DFT results

Calculations on a Mg-on-Cd antisite in Cd4MgSe5 (No. 82) (in the growth that favours it most) with r2SCAN+rVV10 with HSE06 band edges yield a defect formation energy at mid-gap of 0.02 eV. With DFT-r2SCAN, we obtain for Ir3Ag2O8 (No. 12) an electric field gradient Vzz at Ag of -4.87 ×10²¹ V/m² and a ηQ(Ag) of 0.33. Calculations on amorphous Ti30Ga29Ge21Si20 oxide with r2SCAN with HSE06's shift (remark: a learned potential made the glass) yield a calculated Tauc-plot optical bandgap of 4.606 eV and a refractive index at 633 nm of 1.852. Calculations on Al2Au2Ba3 (No. 71) with DFT-r2SCAN yield a single-crystal elastic constant C44 of 15.1 GPa, a single-crystal elastic constant C55 of 4.3 GPa and a single-crystal elastic constant C66 of 9.8 GPa. With TASK, we obtain for AlGaCu2Te4 (No. 121) a conduction-band effective mass of 0.23 m0. Calculations on SrKSb (No. 216) with QSGW yield a calculated minimum direct energy gap of 2.787 eV. With r2SCAN+rVV10 with HSE06 band edges, we obtain for Pr vacancy in Rb3Pr3P4S16 (P-1) (site 2i at 0.25 0.47 1.0) (remark: further charges may be stable; 4f levels left out) a (-2/-3) CTL above the VBM of 1.91 eV and a (-2/-3) CTL below the CBM of 1.36 eV. Calculations on Hg4CdMg2Se7 (No. 160) with PET-OMat-S+D3(BJ) (machine-learned potential) yield a bulk elastic modulus of 48 GPa.